Simulation summary

## BN (space group F-43m), O on N's site
r²SCAN with HSE06 band edges results
remark: further charges may be stable
unpaired electrons (charge +1): 0.00
unpaired electrons (charge 0): 1

## stillwellite-type LaSiBO₅ (space group P3₁), Al_Si defect
r²SCAN with HSE06 band edges results
remark: further charges may be stable
unpaired electrons (charge 0): 1
unpaired electrons (charge -1): 0.00

## Cd3BeTe4 (space group I-42m), Be vacancy
r²SCAN+rVV10 with HSE06 band edges results
unpaired electrons (charge 0): 0.00
unpaired electrons (charge -1): 1
unpaired electrons (charge -2): 0.00

## Mg₅CdS₆ (space group C2/m), F_S defect, 4i Wyckoff site with reduced coordinates (0.24, 0, 0.76)
r²SCAN with HSE06 band edges results
unpaired electrons (charge +1): 0.00
unpaired electrons (charge 0): 1
unpaired electrons (charge -1): 0.00

## inverse spinel magnesium gallate (space group Imma), Oᵢ defect
r²SCAN with HSE06 band edges results
remark: further charges may be stable
unpaired electrons (charge +1): 1
unpaired electrons (charge 0): 0.00
unpaired electrons (charge -2): 0.00

## GaS (space group R-3m), P on S's site
r²SCAN+rVV10 with HSE06 band edges results
unpaired electrons (charge 0): 1
unpaired electrons (charge -1): 0.00

## SrY2O4 (space group Fd-3m), interstitial O
r²SCAN with HSE06 band edges results
unpaired electrons (charge +1): 1
unpaired electrons (charge 0): 0.00
unpaired electrons (charge -1): 1
unpaired electrons (charge -2): 0.00

## LaMg3Bi3 (space group R-3), Ni on Mg's site
r²SCAN+rVV10 with HSE06 band edges results
unpaired electrons (charge 0): 2
unpaired electrons (charge -1): 1
unpaired electrons (charge -2): 0.00